Simulation summary

KNdO2 (R-3m) was studied in r2SCAN (remark: 4f moments left out), where its net magnetic moment μ equals 0.00 μ_B/atom.
Within r2SCAN+rVV10, HfGaScS5 (P-3m1) is found to have a net magnetic moment μ of 0.00 μ_B/atom.
OsCsO3F3 (R3) was studied in r2SCAN+rVV10, where its net magnetic moment μ equals 0.00 μ_B/atom.
perovskite KVF3 (Pm-3m) was studied in r2SCAN+U, where its net magnetic moment μ equals 0.00 μ_B/atom.
Si2F7 (C2/m) was studied in r2SCAN+D4, where its net magnetic moment μ equals 0.00 μ_B/atom.
LiSrScTe3 (Cmcm) was studied in r2SCAN+rVV10, where its net magnetic moment μ equals 0.00 μ_B/atom.
Within r2SCAN, Al12Tc (Im-3) is found to have a net magnetic moment μ of 0.00 μ_B/atom.
rock-salt columbium carbide was studied in r2SCAN, where its net magnetic moment μ equals 0.00 μ_B/atom.
PbCdMg (P4mm) was studied in r2SCAN, where its net magnetic moment μ equals 0.00 μ_B/atom.
Within r2SCAN+rVV10, BiF4 (I4/mmm) is found to have a net magnetic moment μ of 0.00 μ_B/atom.
Within r2SCAN, CuBa2H6 (Fm-3m) (remark: the magnetic order is undecided) is found to have a net magnetic moment μ of 0.00 μ_B/atom.
Within PBE, bismuth(III) chloride (BiCl3) (Pnma) is found to have a net magnetic moment μ of 0.00 μ_B/atom.